compound & space group & functional & remark & result \\
\hline
BiLaSe3 & R3m & PBE & - & total spin moment 0.00 μB/formula unit \\
InRh2Co & Fm-3m & r²SCAN & - & magnetic moment per formula unit 2.92 μB \\
BaMg2As2 & I4/mmm & HSEsol & - & magnetic moment 0.00 μB/formula unit \\
CsTaP2O8 & C2/m & r²SCAN & - & net magnetic moment per formula unit 0.00 μB \\
PtBaI6 & C2/c & r²SCAN & - & total spin moment per formula unit 0.00 μB \\
V2Co4Si3Ge & Amm2 & HISS & doubtful: the cells may be in different spin or electronic states, so their differences needn't come from the stated change; another spin order may be lower & net magnetic moment 7.91 μB per formula unit \\
Na3KO2 & Pn-3m & r²SCAN & - & total spin moment per formula unit 0.00 μB \\
Al4In3TlSe8 & P-1 & r²SCAN+rVV10 & - & net moment 0.00 μB/formula unit \\
SnPtGd & P-62m & r²SCAN & the magnetic order is undecided & total magnetic moment per formula unit 7.2 μB \\
CdI2-type nickel ditelluride & - & r²SCAN+D4 & - & magnetic moment 0.00 μB/formula unit \\
MgNi4O5(O2)2 & P2/c & r²SCAN+U & - & magnetic moment per formula unit 8.00 μB \\
Al8Ge & I4/mmm & revTPSS & - & magnetic moment per formula unit 0.00 μB \\
Ti2I5Br & Cm & HSE06 & another spin order may be lower & total magnetic moment 2.0 μB per formula unit \\
AlGa2N3 & I-4m2 & r²SCAN+rVV10 & - & magnetic moment per formula unit 0.00 μB \\
AgPS4 & P-1 & rev-vdW-DF2 & - & magnetic moment 0.00 μB per formula unit \\
barium titanate & P63mc & r²SCAN & - & magnetic moment 0.00 μB per formula unit \\
cobalt monophosphide & Pbca & r²SCAN & - & magnetic moment 0.00 μB/formula unit \\
WXe2Cl6 & Fm-3m & r²SCAN+rVV10 & - & magnetic moment per formula unit 0.00 μB \\
GaNiCo8Ta2 & P3m1 & r²SCAN & another spin order may be lower & net magnetic moment 11.0 μB per formula unit \\
CdTi2 & P63/mmc & PBEsol & another spin order may be lower & magnetic moment 1.47 μB per formula unit \\
Cr2SrBa2O6 & I4/mmm & r²SCAN & other calculations of this phase find no net moment & net moment 6.00 μB per formula unit \\
Cu4CaS3 & R-3m & r²SCAN & - & total magnetic moment 0.00 μB/formula unit \\
Ho5AsTe5 & C2/m & r²SCAN+rVV10 & 4f moments left out & total spin moment 0.00 μB/formula unit \\
Fe2Ba2OS2F2 & I4/mmm & r²SCAN & other calculations of this phase find no net moment & net magnetic moment per formula unit 8.00 μB \\